formula; space group; theory; result
Ba2ZnN2; I4/mmm; PET-OMat-S (machine-learned potential); unit cell volume (10 atoms) 231.7 Å³
orthorhombic BaAgCuSe2; No. 67; DFT (PBEsol); "cell volume V 464.2 Å³; number of formula units Z 4"
cubic Rb2ZrF6 (rubidium hexafluorozirconate); No. 225; PET-MAD-S 1.6 (machine-learned potential); "unit cell volume 679.7 Å³; number of atoms in the cell 36"
Sr2InTaO6; C2/m; HSE06 hybrid DFT; "unit-cell volume 268.0 Å³; number of atoms in the cell 20"